Computed values

formula, space group, functional, result
Pb2GaSbO6, R3, r2SCAN meta-GGA, "unit cell volume (hexagonal axes, 30 atoms) 505.2 Å³"
BaInGe2S6, C2/c, r²SCAN+rVV10, unit cell volume (40 atoms) 978.8 Å³
Ac2MgZrO6, P21/c, r2SCAN meta-GGA, volume of the conventional unit cell (20 atoms) 276.8 Å³; volume per atom 13.84 Å³
Au7Cu2, P-62m, PET-OMAD-S (machine-learned potential), volume of the unit cell (Z = 1) 143.3 Å³
C20H14N2O2, P-1, r²SCAN+rVV10, unit-cell volume 703.0 Å³; number of atoms in the cell 76; volume per atom 9.250 Å³
L12 AgAu3, Pm-3m, EAM (force field), cell volume V 67.21 Å³; number of atoms in the cell 4
Pd, Fm-3m, optB88-vdW, conventional cell volume 61.88 Å³; number of atoms in the cell 4; volume per atom 15.47 Å³
Mg2SiSe4, I-42m, DFT (PBEsol), unit-cell volume 370.3 Å³; number of atoms in the cell 14; volume per atom 26.45 Å³
Sr2HfPbO6, P4/mmm, DFT (PBEsol), unit-cell volume (10 atoms) 143.7 Å³; volume per atom 14.37 Å³
Cd5SeS4, R3m, r²SCAN+rVV10, volume of the conventional unit cell (hexagonal axes) 770.1 Å³; number of formula units Z 3
KCr3Te3, P63/m, DFT (PBE), cell volume (14 atoms) 352.5 Å³
LuCl3, C2/m, r²SCAN+rVV10, unit cell volume (16 atoms) 451.7 Å³
Ti3Fe5RuSi3, Imm2, r2SCAN meta-GGA, unit cell volume (24 atoms) 278.8 Å³
MoTeSe, R3m, r²SCAN+rVV10, "unit-cell volume (hexagonal axes, 9 atoms) 207.6 Å³"
Pb2BiInS5, Cmc21, DFT (PBEsol), volume of the unit cell 865.2 Å³; number of atoms in the cell 36; volume per atom 24.03 Å³
WVO4, Pnc2, SevenNet-0 (machine-learned potential), unit cell volume 137.5 Å³; number of atoms in the cell 12